First-principles data

compound; space group; system; theory; result
triclinic C12H12BN8Tl; #2; -; r2SCAN+rVV10; "⟨q_Bader⟩(Tl) 0.73 e; ⟨q_Bader⟩(B) 2.32 e; ⟨q_Bader⟩(C) 0.60 e; ⟨q_Bader⟩(N) -1.43 e; ⟨q_Bader⟩(H) 0.10 e"
triclinic Cd2B2O5 (cadmium pyroborate); #2; vacancy on the B sublattice, Wyckoff site 2i, x = 0.32, y = 0.87, z = 0.18; r2SCAN with HSE06 band edges; "ZPL for capture of a valence-band hole (initial charge state -1) 2.31 eV; relaxation energy E_rel (hole capture, initial charge -1) 1.17 eV; classical barrier ΔE_b for non-radiative hole capture in the -1 charge state 0.28 eV; free-to-bound emission peak (radiative hole capture, initial q = -1) 1.14 eV"
orthorhombic Rb2Te3; #62; -; r2SCAN+rVV10; formation energy per atom -0.87 eV per atom
pyrite-type silicon diphosphide; -; (100) surface; r²SCAN; work function φ 5.07 eV
trigonal Sr3MgOs2O9; #164; -; HSE; theoretical E_g 2.44 eV
tetragonal Zr2AuZn2; #127; -; r²SCAN; "unscreened Drude ħω_p 2.78 eV; lowest principal unscreened plasma frequency 2.18 eV; lowest-energy plasmon 14.96 eV; solar-weighted absorptance of an optically thick sample 46 %; visible transmittance T_vis at a film thickness of 10 nm 24 %; width of the hyperbolic frequency range 0.00 eV"
orthorhombic BaGaF5; #19; -; r²SCAN; "Ba-site V_zz -3.25 ×10²¹ V/m²; EFG asymmetry (Ba) 0.75; size of the Ba NMR quadrupolar coupling C_Q 18.5 MHz; highest pure quadrupole resonance frequency of barium 10.1 MHz; Ga-site V_zz -4.37 ×10²¹ V/m²; EFG asymmetry (Ga) 0.21"
rhombohedral KPaAs2; #166; T/K = 300; r2SCAN+rVV10; "κ-weighted median phonon group velocity for transport along the most conductive direction 1.5 km/s; median τ of heat-carrying phonons along the κ_max direction 21 ps"